Computed values

[r2SCAN meta-GGA] ScHf3Al8 (R3m): colour parameter L* = 83, redness (a*) = -2, b* value = 2, colour coordinate C* (CIELAB) = 3
[r2SCAN meta-GGA] Pd8GeTe2 (C2/m): mean atoms-in-molecules (AIM) basin volume for Pd = 16.6 Å3, mean atoms-in-molecules (AIM) basin volume for Ge = 13.0 Å3, mean atoms-in-molecules (AIM) basin volume for Te = 19.2 Å3
[DFT (PBEsol)] Cu2HgSnS4 (I-42m), Ga substituting for Sn, 1 in 4: calculated E_LUMO − E_HOMO = 0.000 eV
[PET-OMAD-S (machine-learned potential)] Zn4HgSeTe4 (I4mm) (remark: without LO-TO splitting): top zone-centre optical mode = 208 1/cm